Computed values

MgCd₂S₃ (space group No. 44), hole-type charge carriers by HSE06 + SOC -> thermopower at 600 K for a doping level of 1e+18 cm⁻³ 695 uV/K, thermopower at 600 K for a doping level of 1e+19 cm⁻³ 497 uV/K, thermopower at 600 K for a doping level of 1e+20 cm⁻³ 306 uV/K, thermopower at 600 K for a doping level of 1e+21 cm⁻³ 140 uV/K
Sc₃CuZn₂ (space group No. 65) by r2SCAN -> mean atomic volume 18 Å³/atom
KSi (space group No. 218) by r2SCAN -> 3p orbital population per K atom (occupied states) 6.0, centre of gravity of the occupied K 3p states with respect to the top of the valence band -14.82 eV, 3p orbital population per Si atom (occupied states) 3.1, centre of gravity of the occupied Si 3p states with respect to the top of the valence band -1.82 eV
AgGaSiS₄ (space group No. 82), point defect P_Si by r²SCAN with HSE06 band edges (remark: further charges may be stable) -> photoluminescence linewidth at 300 K for recombination of a valence-band hole with the defect in charge state -1 0.47 eV
Rb₂PtF₈ (space group No. 12) by r2SCAN -> E_above_hull 41 meV per atom, cohesive energy 3.22 eV/atom, calculated density 3.87 g/cm3, SOC-corrected formation energy -1.956 eV/atom
zinc-blende ZnTe(110)/perovskite LaLuO₃(001) stack by r²SCAN+rVV10 with HSE06 band edges -> valence band step from the substrate to the film 2.07 eV, conduction band step from the substrate to the film -2.45 eV
ScAuGe (space group P63mc) by r2SCAN -> rms vibrational amplitude of scandium along a single axis at T = 0 K 0.047 angstrom, rms vibrational amplitude of gold along a single axis at T = 0 K 0.035 angstrom, rms vibrational amplitude of germanium along a single axis at T = 0 K 0.040 angstrom
BiNbO₄ (space group No. 52), n-type conduction by r²SCAN + SOC -> max. power factor/τ (T = 300 K) 18 ×10¹⁰ W/(m K² s), max. power factor/τ (T = 600 K) 28 ×10¹⁰ W/(m K² s), max. power factor/τ (T = 900 K) 30 ×10¹⁰ W/(m K² s)
LiAlSi₂O₆ (space group No. 14) by r2SCAN -> electron density-of-states effective mass 0.47 m0, effective conduction band density of states (300 K) 8.1e+18 per cm³, energy separation to the next conduction band 1.69 eV, effective mass of a hole (m*_h) 5.6 m0, density of states effective mass of holes 5.1 m0, effective density of states in the valence band at 300 K 2.9e+20 per cm³
LaPtAuZn₂ (space group No. 129) by r2SCAN (remark: doubtful) -> lattice parameter a 4.263 angstrom, c-axis lattice parameter 10.99 angstrom
Hf₃Ti₂Se₇Te₃ (space group No. 156) by rev-vdW-DF2 -> mean atomic volume 25 Å³/atom
MgRe₂N₄ (space group No. 58), elements: metals by r2SCAN -> energy cost of the most favourable interchange of two atoms of different species 7.45 eV
SrGa₂Br₆ (space group No. 146) by r²SCAN+rVV10 -> electron density-of-states effective mass 1.3 m0, effective conduction band density of states (300 K) 3.8e+19 per cm³, energy separation to the next conduction band 1.03 eV, effective mass of a hole (m*_h) 3.4 m0, density of states effective mass of holes 10 m0, effective density of states in the valence band at 300 K 8.5e+20 per cm³
Mg2Pb (space group Fm-3m) by r2SCAN -> E_f -0.2 eV/atom [observed: formation enthalpy = -52 kJ/mol (calcium fluoride structure)]
BiTeO₄ (space group No. 5) by r2SCAN -> root mean square displacement (RMSD) of O along the crystallographic a axis at 298 K 0.098 angstrom, square root of the b-axis mean-square displacement of O at 298 K 0.092 angstrom, square root of the c-axis mean-square displacement (MSD) of O at 298 K 0.099 angstrom
ScCdNi₄ (space group No. 216), +2% [001] uniaxial strain by MS-B86bl -> mean atomic volume 13 Å³/atom